- orthorhombic Ga2Co2Sr in Fddd, #70: r²SCAN quadrupole coupling size (Co) 52.7 MHz, highest NQR line (Co) 11.1 MHz, field gradient Vzz (Ga) 9.68 ×10²¹ V/m², field gradient's asymmetry (Ga) 0.90, quadrupole coupling size (Ga) 40.0 MHz, highest NQR line (Ga) 22.5 MHz
- monoclinic RbCmP4O12 in C2/c, #15: r²SCAN energy above hull 5 meV/atom, cohesive energy 5.52 eV/atom, density 4.30 g/cm³, net moment 7 μB per formula unit, formation energy with spin-orbit coupling -2.617 eV/atom
- TlSe-type InGaSe2 in I4/mcm: r²SCAN+rVV10 nearest neighbours (Ga–Se) 2.43 Å, nearest neighbours (In–In) 3.15 Å
- triclinic Gd3NCl6 in P-1, #2, at 300 K: r²SCAN lattice thermal conductivity (a) 0.67 W/(m K), lattice thermal conductivity (b) 0.65 W/(m K), lattice thermal conductivity (c) 0.57 W/(m K)
- NaAl(CO3)(OH)2 in Imma: r²SCAN formation energy -1.97 eV per atom [measured: formation enthalpy -1964 kJ/mol (dawsonite, 298.15 K)]
- orthorhombic Zr3As2 in Pnma, #62: r²SCAN volume 20.2 Å³ per atom
- a-SiO2/a-HfO2 (oxide layer: 75% Zr + 25% Cs): r²SCAN (remark: a learned potential made the glass) threshold shift -0.694 V, added thickness 3.00 Å, energy per cation from its crystalline oxide -0.347 eV
- monoclinic MgTeO4 in P2/c, #13: r²SCAN formation energy -1.77 eV per atom